Simulation summary

SrIn₁₂Bi₆ [R-3] by r²SCAN+rVV10 → field gradient Vzz (Sr) -1.90 ×10²¹ V/m², field gradient's asymmetry (Sr) 0.00, quadrupole coupling size (Sr) 14.0 MHz, highest NQR line (Sr) 2.33 MHz, field gradient Vzz (Bi) 26.3 ×10²¹ V/m², field gradient's asymmetry (Bi) 0.49
Y₄Ga₂O [I4/mmm] by DFT-r2SCAN → field gradient Vzz (Ga) -3.13 ×10²¹ V/m², field gradient's asymmetry (Ga) 0.00, quadrupole coupling size (Ga) 13.0 MHz, highest NQR line (Ga) 6.48 MHz, field gradient Vzz (O) 4.66 ×10²¹ V/m², field gradient's asymmetry (O) 0.00
Ca₂PdBi₂ [C2/m] by r²SCAN+rVV10 → field gradient Vzz (Pd) 4.33 ×10²¹ V/m², field gradient's asymmetry (Pd) 0.61, quadrupole coupling size (Pd) 69.0 MHz, highest NQR line (Pd) 19.5 MHz
NbRhIrPt [Pmmm] by DFT-r2SCAN → field gradient Vzz (Nb) 1.43 ×10²¹ V/m², field gradient's asymmetry (Nb) 0.28, quadrupole coupling size (Nb) 11.0 MHz, highest NQR line (Nb) 1.83 MHz, field gradient Vzz (Rh) 2.10 ×10²¹ V/m², field gradient's asymmetry (Rh) 0.75
NaCa₂NpO₆ [R3] by DFT-r2SCAN → field gradient Vzz (Na) 0.51 ×10²¹ V/m², field gradient's asymmetry (Na) 0.00, quadrupole coupling size (Na) 1.27 MHz, highest NQR line (Na) 0.637 MHz, field gradient Vzz (Np) 10.9 ×10²¹ V/m², field gradient's asymmetry (Np) 0.00
Rb₂TlTaSe₄ [I-42m] by r²SCAN+rVV10 → field gradient Vzz (Ta) -10.3 ×10²¹ V/m², field gradient's asymmetry (Ta) 0.00, quadrupole coupling size (Ta) 790 MHz, highest NQR line (Ta) 169 MHz, field gradient Vzz (Se) 6.08 ×10²¹ V/m², field gradient's asymmetry (Se) 0.07
Hg2TcF5 [C2/m] by r²SCAN+rVV10 → field gradient Vzz (Tc) 15.3 ×10²¹ V/m², field gradient's asymmetry (Tc) 0.69, quadrupole coupling size (Tc) 47.8 MHz, highest NQR line (Tc) 7.65 MHz
CsYP₂Se₇ [C2] by r²SCAN+rVV10 → field gradient Vzz (P) 2.63 ×10²¹ V/m², field gradient's asymmetry (P) 0.10
TlHgBr₅ [C2/c] by r²SCAN+rVV10 → field gradient Vzz (Tl) 13.3 ×10²¹ V/m², field gradient's asymmetry (Tl) 0.95
HfNb2 [I4/mmm] by DFT-r2SCAN → field gradient Vzz (Hf) -14.3 ×10²¹ V/m², field gradient's asymmetry (Hf) 0.00, quadrupole coupling size (Hf) 1162 MHz, highest NQR line (Hf) 249 MHz, field gradient Vzz (Nb) 4.00 ×10²¹ V/m², field gradient's asymmetry (Nb) 0.00
BaAg₂Te₂ [P-1] by r²SCAN+rVV10 → field gradient Vzz (Ba) 3.14 ×10²¹ V/m², field gradient's asymmetry (Ba) 0.22, quadrupole coupling size (Ba) 17.9 MHz, highest NQR line (Ba) 9.05 MHz
KH₂PO₃S [Cm] by DFT-r2SCAN → field gradient Vzz (K) 1.33 ×10²¹ V/m², field gradient's asymmetry (K) 0.64, quadrupole coupling size (K) 1.94 MHz, highest NQR line (K) 1.03 MHz, field gradient Vzz (H) 2.21 ×10²¹ V/m², field gradient's asymmetry (H) 0.11